{"compound": "La2Pd5Ge2", "space_group": "P4/mmm", "method": "r2SCAN meta-GGA", "interband ε2 (0.5 eV)": 50, "interband ε2 (0.75 eV)": 26, "interband ε2 (1 eV)": 16, "interband ε2 (1.25 eV)": 27, "interband ε2 (1.5 eV)": 27, "interband ε2 (2 eV)": 20}
{"compound": "CoGa2Al6 intermetallic", "space_group": "Immm, no. 71", "method": "r2SCAN meta-GGA", "interband ε2 (3 eV)": 31, "interband ε2 (5 eV)": 6.0}
{"compound": "Rh3Pt3Zn2", "space_group": "Pmmm", "method": "r2SCAN meta-GGA", "interband ε2 (0.5 eV)": 109, "interband ε2 (0.75 eV)": 66, "interband ε2 (1 eV)": 60, "interband ε2 (1.25 eV)": 55, "interband ε2 (1.5 eV)": 44, "interband ε2 (2 eV)": 21}
{"compound": "YPt3Ga4 intermetallic", "space_group": "P4/mmm, no. 123", "method": "r2SCAN meta-GGA", "interband ε2 (0.5 eV)": 102, "interband ε2 (0.75 eV)": 60, "interband ε2 (1 eV)": 33, "interband ε2 (1.25 eV)": 22, "interband ε2 (1.5 eV)": 13, "interband ε2 (2 eV)": 9.2}